DFT results

r²SCAN+rVV10 predicts that SnSeS (P-3m1) (temperature: 300) has a lattice thermal conductivity along the most conductive direction at room temperature (dispersion-corrected r2SCAN) of 10.9 W/(m K), an isotropic average of the lattice thermal conductivity tensor at room temperature without isotopic disorder (phonon Boltzmann equation, r2SCAN meta-GGA) of 7.63 W/(m K), a four-phonon scattering rate of heat-carrying phonons normalized to their total rate at room temperature (Boltzmann equation, r2SCAN functional) of 4 % and a Λ_50 at room temperature (phonon BTE, r2SCAN) of 41.1 nm. r²SCAN+rVV10 predicts that Y2O2IBr (R3m) (temperature: 300) has a lattice thermal conductivity along the most conductive direction at room temperature (dispersion-corrected r2SCAN) of 12.7 W/(m K), an isotropic average of the lattice thermal conductivity tensor at room temperature without isotopic disorder (phonon Boltzmann equation, r2SCAN meta-GGA) of 8.88 W/(m K), a four-phonon scattering rate of heat-carrying phonons normalized to their total rate at room temperature (Boltzmann equation, r2SCAN functional) of 4 % and a Λ_50 at room temperature (phonon BTE, r2SCAN) of 67.8 nm.